Computed values

Compound; Symmetry; Functional; Result
Sr2AlSn; P21/m; r2SCAN; theoretical electronic band gap 0.00 eV
Al0.0625Ga0.9375P0.875Sb0.125/GaAs on GaAs(110); -; HSE06 with spin–orbit coupling; "barrier height for electrons going from Al0.0625Ga0.9375P0.875Sb0.125 to GaAs -0.199 eV; barrier height for holes going from Al0.0625Ga0.9375P0.875Sb0.125 to GaAs -0.121 eV; theoretical bandgap of Al0.0625Ga0.9375P0.875Sb0.125 1.624 eV; theoretical bandgap of GaAs 1.304 eV"